{"compound": "hexagonal LiMoB4", "space_group": "P6/mmm", "method": "r2SCAN meta-GGA", "total spin moment per formula unit [μB]": 0.00}
{"compound": "hexagonal TlZnP3O9", "space_group": "P-6c2", "method": "r2SCAN meta-GGA", "total spin moment per formula unit [μB]": 0.00}
{"compound": "AlGeO3", "space_group": "P-31m", "method": "HSE06 hybrid DFT", "total spin moment per formula unit [μB]": 0.00}
{"compound": "CaCu2O4", "space_group": "I-42d", "method": "r2SCAN meta-GGA", "total spin moment per formula unit [μB]": 0.00}
{"compound": "orthorhombic V5S9", "space_group": "Pnma", "method": "r2SCAN meta-GGA", "total spin moment per formula unit [μB]": 6.92}
{"compound": "hexagonal HfMn2O3", "space_group": "P-62c", "method": "r²SCAN+rVV10", "remark": "another spin order may be lower", "total spin moment per formula unit [μB]": 8.01}
{"compound": "tetragonal SmSnO", "space_group": "P4/nmm", "method": "GGA-PBEsol", "remark": "another spin order may be lower", "total spin moment per formula unit [μB]": 5.28}
{"compound": "tetragonal Ti4Fe5Zn", "space_group": "P4/mmm", "method": "r2SCAN meta-GGA", "total spin moment per formula unit [μB]": 5.15}
{"compound": "SrHf8C2N8", "space_group": "Cmcm", "method": "r2SCAN meta-GGA", "total spin moment per formula unit [μB]": 0.00}
{"compound": "tetragonal Re3FePdNi3", "space_group": "P4mm", "method": "GGA-PBEsol", "remark": "another spin order may be lower", "total spin moment per formula unit [μB]": 3.24}
{"compound": "rhombohedral Mn3FeGe4", "space_group": "R3", "method": "GGA-PBE", "total spin moment per formula unit [μB]": 7.19}
{"compound": "CoPtAgAl3", "space_group": "I4/mmm", "method": "DFT-LDA", "remark": "another spin order may be lower", "total spin moment per formula unit [μB]": 0.58}
{"compound": "Tl3Sc2PuTe6", "space_group": "C2/m", "method": "r²SCAN+rVV10", "total spin moment per formula unit [μB]": 0.00}
{"compound": "trigonal Co5Ni3SiGe3", "space_group": "P3m1", "method": "r2SCAN meta-GGA", "remark": "another spin order may be lower", "total spin moment per formula unit [μB]": 4.31}
{"compound": "RbTi5Se8", "space_group": "C2/m", "method": "r2SCAN meta-GGA", "total spin moment per formula unit [μB]": 0.00}
{"compound": "cubic MgZn3S4", "space_group": "P-43m", "method": "HSE06 hybrid DFT", "total spin moment per formula unit [μB]": 0.00}
{"compound": "AgInTeSe", "space_group": "I212121", "method": "r²SCAN+D4", "total spin moment per formula unit [μB]": 0.00}
{"compound": "cubic RuRh3In4", "space_group": "Im-3m", "method": "r²SCAN+rVV10", "total spin moment per formula unit [μB]": 0.00}
{"compound": "hexagonal BaAuTeF", "space_group": "P-6m2", "method": "r²SCAN+rVV10", "total spin moment per formula unit [μB]": 0.00}
{"compound": "rhombohedral KRhF6", "space_group": "R-3", "method": "HSE06 hybrid DFT", "remark": "other calculations of this phase find no net moment", "total spin moment per formula unit [μB]": 2.0}
{"compound": "rhombohedral cesium hexafluoroniobate(V) (CsNbF6)", "space_group": "R-3", "method": "r2SCAN meta-GGA", "total spin moment per formula unit [μB]": 0.00}
{"compound": "NaPrTc2O6", "space_group": "Pmn21", "method": "r2SCAN meta-GGA", "remark": "4f moments left out", "total spin moment per formula unit [μB]": 0.00}
{"compound": "tetragonal LiCrNbO4", "space_group": "P4322", "method": "DFT-LDA", "remark": "another spin order may be lower", "total spin moment per formula unit [μB]": 3.63}
{"compound": "ScCoNiSn", "space_group": "F-43m", "method": "r2SCAN meta-GGA", "total spin moment per formula unit [μB]": 1.97}
{"compound": "monoclinic Ra4In7AlTe16", "space_group": "Pm", "method": "r²SCAN+rVV10", "total spin moment per formula unit [μB]": 0.00}
{"compound": "rhombohedral TiTa2C2", "space_group": "R-3m", "method": "r2SCAN meta-GGA", "total spin moment per formula unit [μB]": 0.00}
{"compound": "Rb2AuF4", "space_group": "P21/c", "method": "GGA-PBE", "total spin moment per formula unit [μB]": 1.00}
{"compound": "orthorhombic vanadium monoantimonide (VSb)", "space_group": "Cmcm", "method": "r2SCAN meta-GGA", "total spin moment per formula unit [μB]": 0.00}
{"compound": "trigonal Ca3Fe2PbO9", "space_group": "P-3m1", "method": "r2SCAN meta-GGA", "remark": "another spin order may be lower", "total spin moment per formula unit [μB]": 6.0}
{"compound": "CaMnO(BO3)", "space_group": "Pnma", "method": "r²SCAN+U", "total spin moment per formula unit [μB]": 4.00}
{"compound": "tetragonal RbNaCuBr4", "space_group": "I-4m2", "method": "HSE06 hybrid DFT", "remark": "another spin order may be lower", "total spin moment per formula unit [μB]": 1.00}
{"compound": "tetragonal MnFeCo3Pd3", "space_group": "P4mm", "method": "AM05", "remark": "another spin order may be lower", "total spin moment per formula unit [μB]": 11.99}